{"compound": "SrBiSe3", "space_group": "P212121", "method": "r2SCAN+rVV10 shifted to the HSE06 gap", "calculated E_onset − E_g [eV]": 0.22, "photon energy hν at the 10 per micron onset of direct absorption [eV]": 1.84, "α_direct at λ = 589 nm [per μm]": 28, "ideal PCE at 0.5 μm absorber thickness (direct transitions only) [%]": 25.3}
{"compound": "ZnSnP₂", "space_group": "P4̄m2", "method": "r2SCAN shifted to the HSE06 gap", "calculated E_onset − E_g [eV]": 0.13, "photon energy hν at the 10 per micron onset of direct absorption [eV]": 2.44, "α_direct at λ = 589 nm [per μm]": 5.5, "ideal PCE at 0.5 μm absorber thickness (direct transitions only) [%]": 29.0}
{"compound": "C₁₆H₁₃NO₅", "space_group": "P1̄", "method": "r2SCAN+rVV10 shifted to the HSE06 gap", "calculated E_onset − E_g [eV]": 0.04, "photon energy hν at the 10 per micron onset of direct absorption [eV]": 2.38, "α_direct at λ = 589 nm [per μm]": 0.00, "ideal PCE at 0.5 μm absorber thickness (direct transitions only) [%]": 14.3}